DFT results

VMnSn₂Sb₂ [F222]
functional: r²SCAN+rVV10
volume of the conventional unit cell: 491.3 Å³
number of atoms in the cell: 24

Tl₃AgH₄ [Imm2]
functional: DFT (r2SCAN)
volume of the conventional unit cell: 285.1 Å³
number of formula units Z: 2

WMoSe4 [P-6m2]
functional: GFN1-xTB (tight binding)
remark: doubtful: it relaxed to a cell whose proportions differ from the given one's by over 8%
volume of the conventional unit cell (6 atoms): 116.1 Å³
volume per atom: 19.35 Å³

NaLuO₂ [R3̄m]
functional: r²SCAN+rVV10
volume of the conventional unit cell (hexagonal axes): 154.6 Å³
number of atoms in the cell: 12